DFT results

CaNbF7 [P21/m], electrons by r2SCAN with spin–orbit coupling (remark: The electrons are so heavy that they may hop rather than move in bands, which the calculation assumes) -> thermoelectric power at 600 K and a carrier density of 1e+18 cm⁻³ -856 uV/K, thermoelectric power at 600 K and a carrier density of 1e+19 cm⁻³ -657 uV/K, thermoelectric power at 600 K and a carrier density of 1e+20 cm⁻³ -459 uV/K, thermoelectric power at 600 K and a carrier density of 1e+21 cm⁻³ -260 uV/K
Ag2Pd5Zr [I4/mmm, tetragonal] by HSE12 -> N(E) within ~0.2 eV of EF 0.287 states/eV per atom